compound & symmetry & method & worst-axis ρ$_{0λ}$ [×10⁻¹⁶ Ω m²] \\
\hline
Sc3ZnGa3Ge2 & P-62m & DFT-r2SCAN & 25.5 \\
Zn$_{4}$Rh$_{2}$Mg$_{3}$ & C2/m & DFT-r2SCAN & 15.9 \\